Calculated properties

According to r2SCAN+rVV10, PF5 [P63/mmc] has an avg. Bader charge (P) of 4.01 e and an avg. Bader charge (F) of -0.80 e. According to r2SCAN, CuCo₅Se₈ [F4̄3m] has an avg. Bader charge (Cu) of 0.44 e, an avg. Bader charge (Co) of 0.61 e and an avg. Bader charge (Se) of -0.43 e. According to r2SCAN, Y₃Pt₂Sn₃ [Cmcm] has an avg. Bader charge (Y) of 1.69 e, an avg. Bader charge (Pt) of -1.78 e and an avg. Bader charge (Sn) of -0.51 e. At the r2SCAN+U+rVV10 level, TlAgFe₂I₈ [C2/m] shows an avg. Bader charge (Tl) of 0.64 e, an avg. Bader charge (Ag) of 0.42 e, an avg. Bader charge (Fe) of 1.13 e and an avg. Bader charge (I) of -0.42 e. According to r2SCAN, KErP₄O₁₂ [P2₁] has an avg. Bader charge (K) of 0.89 e, an avg. Bader charge (Er) of 2.39 e, an avg. Bader charge (P) of 3.88 e and an avg. Bader charge (O) of -1.57 e. At the r2SCAN level, SrPd₃Ga₅ [Cmcm] shows an avg. Bader charge (Sr) of 1.46 e, an avg. Bader charge (Pd) of -0.95 e and an avg. Bader charge (Ga) of 0.28 e. At the r2SCAN level, NiRhIr₆ [P4/mmm] shows an avg. Bader charge (Ni) of 0.42 e, an avg. Bader charge (Rh) of 0.19 e and an avg. Bader charge (Ir) of -0.10 e. According to r2SCAN, Zn₂RhO₄ [P4₁22] has an avg. Bader charge (Zn) of 1.36 e, an avg. Bader charge (Rh) of 1.61 e and an avg. Bader charge (O) of -1.08 e. According to r2SCAN, La₂Ru₂Ge₂C [C2/m] has an avg. Bader charge (La) of 1.55 e, an avg. Bader charge (Ru) of -0.41 e, an avg. Bader charge (Ge) of -0.59 e and an avg. Bader charge (C) of -1.11 e. According to r2SCAN, Sr₂ScHfO₆ [C2/m] has an avg. Bader charge (Sr) of 1.63 e, an avg. Bader charge (Sc) of 2.10 e, an avg. Bader charge (Hf) of 2.66 e and an avg. Bader charge (O) of -1.34 e. At the r2SCAN level, PaCoAl [P6̄2m] shows an avg. Bader charge (Pa) of 1.14 e, an avg. Bader charge (Co) of -2.09 e and an avg. Bader charge (Al) of 0.95 e. At the r2SCAN+rVV10 level, CsMg₄SbAs₂ [P4/mmm] shows an avg. Bader charge (Cs) of 0.78 e, an avg. Bader charge (Mg) of 1.57 e, an avg. Bader charge (Sb) of -2.52 e and an avg. Bader charge (As) of -2.27 e. According to r2SCAN+U, K₃CaNp₂O₉ [P3m1] has an avg. Bader charge (K) of 0.86 e, an avg. Bader charge (Ca) of 1.61 e, an avg. Bader charge (Np) of 2.87 e and an avg. Bader charge (O) of -1.10 e. At the r2SCAN+U+rVV10 level, K₂Hg₂NiBr₈ [P1̄] shows an avg. Bader charge (K) of 0.86 e, an avg. Bader charge (Hg) of 0.71 e, an avg. Bader charge (Ni) of 1.00 e and an avg. Bader charge (Br) of -0.52 e. At the r2SCAN level, Sr₃CaMg₄ [P4/mmm] shows an avg. Bader charge (Sr) of 1.14 e, an avg. Bader charge (Ca) of 1.20 e and an avg. Bader charge (Mg) of -1.15 e. At the r2SCAN level, Nb₅C₂ [C2/c] shows an avg. Bader charge (Nb) of 0.79 e and an avg. Bader charge (C) of -1.96 e. According to r2SCAN, Ag₂SnF₆ [P2₁/c] has an avg. Bader charge (Ag) of 0.82 e, an avg. Bader charge (Sn) of 2.81 e and an avg. Bader charge (F) of -0.74 e. According to r2SCAN, Lu₃O₄Br [Cmcm] has an avg. Bader charge (Lu) of 2.17 e, an avg. Bader charge (O) of -1.43 e and an avg. Bader charge (Br) of -0.80 e. According to r2SCAN, NdPt₄In [F4̄3m] has an avg. Bader charge (Nd) of 1.70 e, an avg. Bader charge (Pt) of -0.60 e and an avg. Bader charge (In) of 0.68 e. At the r2SCAN level, Zr₄Ir₃ [R3̄m] shows an avg. Bader charge (Zr) of 1.61 e and an avg. Bader charge (Ir) of -2.15 e. At the r2SCAN+rVV10 level, C₁₂H₁₃N₅O₂S [P1̄] shows an avg. Bader charge (C) of 0.48 e, an avg. Bader charge (H) of 0.16 e, an avg. Bader charge (O) of -1.20 e, an avg. Bader charge (N) of -1.10 e and an avg. Bader charge (S) of 0.06 e. At the r2SCAN level, TiNi₂Cu₂ [Immm] shows an avg. Bader charge (Ti) of 1.40 e, an avg. Bader charge (Ni) of -0.63 e and an avg. Bader charge (Cu) of -0.07 e. At the r2SCAN level, BaMg₃Ag [P2₁/m] shows an avg. Bader charge (Ba) of 1.04 e, an avg. Bader charge (Mg) of 0.40 e and an avg. Bader charge (Ag) of -2.24 e. According to r2SCAN, CaPd2In2 [P21/m] has an avg. Bader charge (Ca) of 1.41 e, an avg. Bader charge (Pd) of -0.93 e and an avg. Bader charge (In) of 0.23 e.